Q: What does r2SCAN with hybrid band edges give for amorphous Sn0.8La0.2O1.9 on 4H-SiC (remark: a learned potential made the glass)?
A: The valence-edge offset (barrier for holes) is 1.959 eV.

Q: What does r²SCAN give for LaAuZn2 [F-43m]?
A: The wavelength of the reflectance dip is 420 nm and the reflectance at the dip is 38 %.

Q: What does r²SCAN give for SrCuP(11-20) [P-6m2, no. 187] (slab thickness = 14.1 Å)?
A: The surface ionization potential is 2.95 eV.

Q: What does HSE06+BSE give for Na2LiRhH6 [P-3m1, no. 164] (+0.8% biaxial strain parallel to (0001))?
A: The EX (lowest bright state) is 3.644 eV and the refractive index at 589 nm including excitonic effects is 2.056.

Task: estimate the GGA-PBEsol result for NbV5 [Cmmm, no. 65] (-1% biaxial strain parallel to (001)).
Answer: density of states within about 0.2 eV of the Fermi energy 1.667 states/eV per atom, strain energy Es 2.445 meV/atom and mean in-plane normal stress in the tension-positive convention -2.911 GPa

Task: estimate the r²SCAN result for Sr3Mg2Cu2P4 [P-3m1, no. 164].
Answer: average vibrational frequency of the strontium atoms 119 1/cm, average vibrational frequency of the magnesium atoms 262 1/cm, average vibrational frequency of the copper atoms 128 1/cm and average vibrational frequency of the phosphorus atoms 241 1/cm

Task: estimate the r²SCAN result for the Ag_Ti defect in B2 TiRu (1 out of 16).
Answer: unit-cell edge length a 3.070 Å, mean dopant-site bond length (CN = 8) 2.748 Å and lattice volume change on a per-atom basis 0.267 %

Task: estimate the r2SCAN+rVV10 result for V7SbO20(-111) [P1, no. 1].
Answer: surface energy σ 0.91 J/m2

Q: What does r²SCAN give for Pd6CuGa [P4/mmm, no. 123]?
A: The unscreened Drude ħω_p is 5.52 eV, the plasmonic FOM (−Re ε/Im ε) at 633 nm is 0.61, the solar-weighted absorptance of an optically thick sample is 30 %, the T_lum (film thickness 10 nm) is 26 %, the width of the hyperbolic frequency range is 0.00 eV and the average interband ε₂ between 800 and 2500 nm is 44.

Task: estimate the r²SCAN result for Ca2Rh2In [C2/c, no. 15].
Answer: intraband plasma frequency 3.08 eV, √⟨v_F²⟩ 4.37 ×10⁵ m/s, ρλ 23.7 ×10⁻¹⁶ Ω m², ħω_p,min 2.83 eV, highest plasma frequency ωp in any direction 3.33 eV and ρλ product along the best axis 20.8 ×10⁻¹⁶ Ω m²

Q: What does HSE06 + spin-orbit coupling give for mobile electrons in CdI2-type hafnium ditelluride?
A: The thermopower at room temperature for a doping level of 1e+18 cm⁻³ is -23 uV/K, the thermopower at room temperature for a doping level of 1e+19 cm⁻³ is -23 uV/K, the thermopower at room temperature for a doping level of 1e+20 cm⁻³ is -27 uV/K and the thermopower at room temperature for a doping level of 1e+21 cm⁻³ is -38 uV/K.

Task: estimate the LDA result for Hg3S2Se [P6_3mc, no. 186] (lattice parameters set to Cd3S2Se values).
Answer: theoretical energy band gap 0.00 eV

Task: estimate the r²SCAN result for TbMn4Al8(100) [I4/mmm, no. 139] (top layer TbAl4, then Al).
Answer: E_vac − EF 4.20 eV

Task: estimate the r2SCAN+rVV10 and r2SCAN result for Ba4SnAs4 [P4_2/nmc, no. 137].
Answer: Froehlich coupling parameter of the electron polaron 1.89, polaron binding energy E_pol (electron) 36 meV, hole polaron coupling constant (Froehlich alpha) 1.67, h⁺ polaron binding energy 32 meV, polaron effective mass mp* (holes) 1.2 m0 and mean polar LO phonon energy 19 meV

Q: What does r2SCAN+rVV10 give for Ag2HgSiTe3S(110) [Cm, no. 8]?
A: The surface energy σ is 0.37 J/m2.

Q: What does r2SCAN with HSE06 band edges give for Zn on N's site in Zn2TaN3 [Cmc21] (site 4a at 0 0.35 0.86, in equilibrium with the phases into which the crystal would decompose) (remark: further charges may be stable)?
A: The formation energy at the VBM for charge state -3 is 15.15 eV.